First-principles data

crystal; symmetry; case; functional; theoretical band gap [eV]; observed
LiSrGaH6; P-31c; -; HSE06; 2.44; -
Pb2BiO2; P21/c; -; HSE06; 1.06; -
Sr2Bi2O5; Pnma; -; DD-r²SCANH with spin-orbit coupling; 4.04; -
PtAu; R-3m; (10-10) facet, film thickness 5.8 Å; PBE; 0.00; bulk Au0.5Pt0.5 (alloy): band gap 0 eV (metallic, no gap)